Q: What does DSH give for InGaAlAs3 [#8]?
A: The theoretical band gap E_g is 1.6 eV.

Q: What does HSE06 hybrid DFT give for a (11-20)-cut slab of VTlF2 (~10 Å thick, indexed on the ordered crystal's axes)?
A: The theoretical band gap E_g is 0.0 eV.

Task: estimate the HSE06 hybrid DFT result for SrV2O6 [C222].
Answer: theoretical band gap E_g 4.4 eV

Task: estimate the GGA-PBEsol result for Zr10Al9C16 [P63/mmc].
Answer: theoretical band gap E_g 0.0 eV

Task: estimate the HSE06 hybrid DFT result for ScZrTaO6 [#102] (under 20 GPa).
Answer: theoretical band gap E_g 4.9 eV

Q: What does r2SCAN+U give for Cu2FeScO4 [#164]?
A: The theoretical band gap E_g is 1.2 eV.

Task: estimate the GGA-PBEsol result for In2NP [#26].
Answer: theoretical band gap E_g 0.0 eV

Task: estimate the r2SCAN+U+rVV10 result for VO(H2PO2)2·H2O [#15].
Answer: theoretical band gap E_g 2.6 eV

Task: estimate the HSE06 hybrid DFT result for Li5CuO2Te [#123].
Answer: theoretical band gap E_g 2.2 eV

Task: estimate the HSE06 hybrid DFT result for Sr2Cu(PO4)2 [C2/m].
Answer: theoretical band gap E_g 4.2 eV

Q: What does PBE0 give for Ag2BiGaSe4 [#82]?
A: The theoretical band gap E_g is 2.4 eV.

Q: What does GW (G0W0@HSE06) give for SrBi2O4 [#166] (uniaxial [11-20] strain of +4.5%)?
A: The theoretical band gap E_g is 3.4 eV.

Q: What does HSE06 hybrid DFT give for Rb2NaVS4 [Fddd]?
A: The theoretical band gap E_g is 2.7 eV.

Task: estimate the MS-B86bl result for BaOsFeO6 [P312].
Answer: theoretical band gap E_g 0.0 eV

Task: estimate the HSE06 hybrid DFT result for a statistically disordered mixed crystal of Cu2HgSnTe3S [#121].
Answer: theoretical band gap E_g 0.4 eV

Task: estimate the HISS result for Mo4Cu3 [#69] (uniaxial [001] strain of +2.4%).
Answer: theoretical band gap E_g 0.0 eV

Task: estimate the GGA-PBEsol result for NiFe6Ge6 [Immm].
Answer: theoretical band gap E_g 0.0 eV

Q: What does r2SCAN+rVV10 give for YAgS2 [#166]?
A: The theoretical band gap E_g is 2.4 eV.

Q: What does r2SCANh give for CuMg2InSe4 [#82]?
A: The theoretical band gap E_g is 1.9 eV.

Q: What does HSE06 hybrid DFT give for BaCu3Se3 [#223]?
A: The theoretical band gap E_g is 0.0 eV.

Task: estimate the HSEsol result for AgCuFe2Se4 [#82].
Answer: theoretical band gap E_g 1.4 eV

Task: estimate the HSE06 hybrid DFT result for (C12H14N2)Cl2 [#2].
Answer: theoretical band gap E_g 3.3 eV

Q: What does HSE06 hybrid DFT give for Ag2Cl2F [#9]?
A: The theoretical band gap E_g is 0.0 eV.

Task: estimate the HISS+SOC result for CuAuSn [#131].
Answer: theoretical band gap E_g 0.0 eV

Task: estimate the HSE06 hybrid DFT result for Ba3Al2(HPO3)6 [R-3].
Answer: theoretical band gap E_g 7.1 eV

Q: What does HSE06 hybrid DFT give for AcNpO4(OH)2 [#2]?
A: The theoretical band gap E_g is 3.2 eV.

Task: estimate the HSE06 hybrid DFT result for Li6Sn2O7 [#15].
Answer: theoretical band gap E_g 4.0 eV

Q: What does HSE06 hybrid DFT give for Rb3LuSi2O7 [#194]?
A: The theoretical band gap E_g is 5.4 eV.

Task: estimate the r2SCAN meta-GGA result for Rb2TlPbF6 [#5].
Answer: theoretical band gap E_g 0.1 eV

Task: estimate the HSE06 hybrid DFT result for ordered In0.25Ga0.5Al0.25As [#8] (cell parameters taken from InGa2AlP4).
Answer: theoretical band gap E_g 1.7 eV

Q: What does r2SCAN meta-GGA give for the (110) face of VAu3 [#129] (d_slab = 8.8 Å) (remark: doubtful: the cell isn't fully relaxed)?
A: The theoretical band gap E_g is 0.0 eV.

Q: What does HSE06 hybrid DFT give for Sc2PdAuAg2 [#38]?
A: The theoretical band gap E_g is 0.0 eV.